DFT results

## rhombohedral Al9NiTi2Pt3 in #146
r2SCAN meta-GGA results
density of states N(E) averaged over approximately E_F ± 0.4 eV: 0.462 states/eV per atom
ΔH_mix relative to PtNiAl3 (P3m1) and PtTiAl3 (P3m1): 63.20 meV per atom

## orthorhombic Pb3Sn2Si3 in #38
r2SCAN+SOC results
density of states N(E) averaged over approximately E_F ± 0.4 eV: 0.164 states/eV per atom

## rhombohedral In2Pd7Sr3 in #166, barium substitutional on strontium (20-fold site), site fraction 1/12
HSE06 hybrid DFT results
density of states N(E) averaged over approximately E_F ± 0.4 eV: 0.355 states/eV per atom

## orthorhombic AuTa4 in #69
DFT (PBEsol) results
density of states N(E) averaged over approximately E_F ± 0.4 eV: 0.926 states/eV per atom

## monoclinic Al5NiAgBa in #12, -0.75% strain applied along the [010] axis
DFT-LDA results
density of states N(E) averaged over approximately E_F ± 0.4 eV: 0.327 states/eV per atom

## rhombohedral IrLi6KO6 in #166
OFR2 results
density of states N(E) averaged over approximately E_F ± 0.4 eV: 0.294 states/eV per atom
degree of spin polarisation around E_F: -80.61 %
largest local magnetic moment (spin contribution): 1.141 μB

## tetragonal Al3Co4Ta in #139, gallium substitutional on aluminum (site 2 of 2), site fraction 1/12
HSE12 results
density of states N(E) averaged over approximately E_F ± 0.4 eV: 0.275 states/eV per atom
degree of spin polarisation around E_F: -30.90 %
net spin magnetic moment per cell: 11.12 μB
largest local magnetic moment (spin contribution): 1.185 μB

## tetragonal GaAu3Se4 in #121
r2SCAN+D4 results
density of states N(E) averaged over approximately E_F ± 0.4 eV: 0.492 states/eV per atom

## trigonal Ga2TaSr3O9 in #164
vdW-DF3-opt1 results
density of states N(E) averaged over approximately E_F ± 0.4 eV: 0.454 states/eV per atom

## trigonal RuNb5CN5 in #156
WC results
density of states N(E) averaged over approximately E_F ± 0.4 eV: 0.539 states/eV per atom

## rock-salt ZrN, vanadium substitutional on zirconium, doped with 6.25% vanadium
r2SCAN meta-GGA results
density of states N(E) averaged over approximately E_F ± 0.4 eV: 0.343 states/eV per atom
net spin magnetic moment per cell: 0.000 μB
largest local magnetic moment (spin contribution): 0.000 μB

## tetragonal AuRu2Sc3 in #123
DFT (PBEsol) results
density of states N(E) averaged over approximately E_F ± 0.4 eV: 0.428 states/eV per atom

## monoclinic FeLiI4 in #10, AFM, alternating (001) planes
rev-vdW-DF2 results
density of states N(E) averaged over approximately E_F ± 0.4 eV: 0.881 states/eV per atom

## Yb4Os7Ge6 in Im-3m, neutral B interstitial, 34-atom cell
r2SCAN meta-GGA results
remark: doubtful
density of states N(E) averaged over approximately E_F ± 0.4 eV: 1.585 states/eV per atom

## rhombohedral Al9LaCa2 in #166
HSEsol results
density of states N(E) averaged over approximately E_F ± 0.4 eV: 0.363 states/eV per atom

## tetragonal AlGa2Co3 in #139, I4/mmm atomic arrangement with 56% mixed pairs
WC results
density of states N(E) averaged over approximately E_F ± 0.4 eV: 0.587 states/eV per atom